Computed values

formula & space group & functional & result \\
\hline
BaLa3 & P4/mmm, #123 & r2SCAN+SOC & volume of the unit cell 167.2 Å³; number of formula units Z 1 \\
Ca3LaBi3 & P2_13, #198 & r2SCAN+rVV10 & volume of the conventional unit cell 910.3 Å³; number of formula units Z 4; volume per atom 32.51 Å³ \\
Mg2ScNbO6 & Fm-3m, #225 & DFT-HSE06 & unit-cell volume 495.0 Å³; number of formula units Z 4 \\
RuPtCuAl3 & I4/mmm & DFT-r2SCAN & unit-cell volume (24 atoms) 320.9 Å³; volume per atom 13.37 Å³ \\
cubic perovskite lanthanum titanium trioxide & - & PET-OMat-S (machine-learned potential) & cell volume V (Z = 1) 62.03 Å³; volume per atom 12.41 Å³ \\
KNiAsO4 & R-3, #148 & r2SCAN+U & unit cell volume (hexagonal axes, 42 atoms) 618.2 Å³ \\
Cu3Pt & I4/mmm, #139 & PET-OMat-S (machine-learned potential) & unit cell volume 103.0 Å³; number of formula units Z 2 \\
NbRhP & P-62m, #189 & DFT-r2SCAN & volume of the conventional unit cell 128.5 Å³; number of atoms in the cell 9 \\
Lu & P63/mmc & r2SCAN+D3 & unit cell volume (2 atoms) 57.46 Å³ \\
Y2IrNiZn & Imm2, #44 & DFT-r2SCAN & volume of the unit cell 192.0 Å³; number of formula units Z 2 \\
Ag2NiFeF7 & Imma, #74 & PBE+U & cell volume 608.5 Å³; number of formula units Z 4 \\
CaCl2-type calcium bromide & - & r2SCAN+D4 & unit cell volume 194.7 Å³; number of atoms in the cell 6 \\